First-principles data

tetragonal AgCuLaY (P4mm) was studied in r2SCAN, where its distance between the nearest yttrium and copper atoms equals 2.97 Å, its distance between the nearest yttrium and silver atoms equals 3.09 Å and its distance between the nearest lanthanum and copper atoms equals 3.21 Å.
orthorhombic gallium(III) selenide was studied in r2SCAN+rVV10, where its distance between the nearest gallium and selenium atoms equals 2.33 Å.
Within r2SCAN+rVV10, orthorhombic AgBr4CuLi2 (Pmn21) is found to have a distance between the nearest copper and bromine atoms of 2.43 Å, a distance between the nearest lithium and bromine atoms of 2.50 Å and a distance between the nearest silver and bromine atoms of 2.69 Å.
Within r2SCAN, Sr2PtSi3 (Fmmm) is found to have a distance between the nearest platinum and silicon atoms of 2.38 Å and a distance between the nearest strontium and silicon atoms of 3.32 Å.
Within r2SCAN, CaCu2O4 (Pbcm) is found to have a distance between the nearest copper and oxygen atoms of 1.81 Å and a distance between the nearest calcium and oxygen atoms of 2.33 Å.
Mg4Ag3In (P4/mmm) was studied in r2SCAN, where its distance between the nearest magnesium and silver atoms equals 2.86 Å and its distance between the nearest magnesium and indium atoms equals 2.97 Å.
Within r2SCAN+U, triclinic CuEr2O14S2Te2 (P-1) is found to have a distance between the nearest sulfur and oxygen atoms of 1.46 Å, a distance between the nearest tellurium and oxygen atoms of 1.88 Å, a distance between the nearest copper and oxygen atoms of 1.94 Å and a distance between the nearest erbium and oxygen atoms of 2.24 Å.
Ti4FePd3 (P4/mmm) was studied in r2SCAN, where its distance between the nearest titanium and iron atoms equals 2.54 Å and its distance between the nearest titanium and palladium atoms equals 2.75 Å.
rhombohedral AgAl2Zn4 (R-3m) was studied in r2SCAN, where its distance between the nearest zinc and aluminum atoms equals 2.63 Å, its minimum Zn–Zn interatomic distance equals 2.70 Å and its distance between the nearest silver and zinc atoms equals 2.78 Å.
Within r2SCAN+rVV10, rhombohedral IrSe8Ti3 (R-3m) is found to have a distance between the nearest iridium and selenium atoms of 2.52 Å and a distance between the nearest titanium and selenium atoms of 2.54 Å.
monoclinic BPd5 (Cm) was studied in r2SCAN, where its distance between the nearest palladium and boron atoms equals 2.13 Å and its minimum Pd–Pd interatomic distance equals 2.74 Å.
Ti3Fe2Ga3 (P-62m) was studied in r2SCAN, where its distance between the nearest titanium and iron atoms equals 2.51 Å and its distance between the nearest iron and gallium atoms equals 2.60 Å.